{"compound": "holmium lithium fluoride (LiHoF4)", "space_group": "Cmmm", "method": "r2SCAN+rVV10", "unit cell volume [Å³]": 154.4, "number of atoms in the cell": 12}
{"compound": "rocksalt hafnium(III) nitride", "method": "LDA", "unit-cell volume [Å³]": 88.96, "number of atoms in the cell": 8}
{"compound": "Cd3ZnSe4", "space_group": "Cm", "method": "SevenNet-0 (machine-learned potential)", "volume of the conventional unit cell [Å³]": 453.1, "number of formula units Z": 2}
{"compound": "KVS2", "space_group": "Pna2_1", "method": "r2SCAN", "unit cell volume [Å³]": 420.0, "number of formula units Z": 4, "volume per atom [Å³]": 26.25}
{"compound": "CoNi3Mn4", "space_group": "Im-3m", "method": "MEAM (force field)", "unit cell volume [Å³]": 185.1, "number of atoms in the cell": 16, "volume per atom [Å³]": 11.57}
{"compound": "Li8ZrO6", "space_group": "R-3", "method": "rigid-ion Morse (force field)", "conventional cell volume (hexagonal axes) [Å³]": 411.4, "number of atoms in the cell": 45, "volume per atom [Å³]": 9.142}
{"compound": "Ba4Sb5Br2", "space_group": "I4/mmm", "method": "optB86b-vdW", "volume of the unit cell [Å³]": 766.0, "number of formula units Z": 2}
{"compound": "TiW5Si4", "space_group": "P4/mmm", "method": "PBEsol", "unit-cell volume [Å³]": 143.1, "number of formula units Z": 1}
{"compound": "TiNi3", "space_group": "Fmmm", "method": "r2SCAN", "volume of the conventional unit cell [Å³]": 183.3, "number of atoms in the cell": 16}
{"compound": "Nb2Ti2CN2", "space_group": "Imm2", "method": "HSE03", "unit cell volume (14 atoms) [Å³]": 160.3}
{"compound": "TiGaSb", "space_group": "Fdd2", "method": "PBE", "unit cell volume (24 atoms) [Å³]": 451.4}
{"compound": "Ga4AsN3", "space_group": "P-43m", "method": "LDA", "unit cell volume (8 atoms) [Å³]": 107.6}
{"compound": "TbHO", "space_group": "Pnma", "method": "r2SCAN", "cell volume V (12 atoms) [Å³]": 152.4}
{"compound": "TiGe", "space_group": "P6_3/mmc", "method": "PBE", "conventional cell volume (Z = 2) [Å³]": 86.68}
{"compound": "HfVO4", "space_group": "Cmmm", "method": "PBE", "conventional cell volume (Z = 2) [Å³]": 136.6, "volume per atom [Å³]": 11.38}
{"compound": "CoNiP", "space_group": "Pnma", "method": "r2SCAN", "unit-cell volume [Å³]": 127.4, "number of atoms in the cell": 12, "volume per atom [Å³]": 10.62}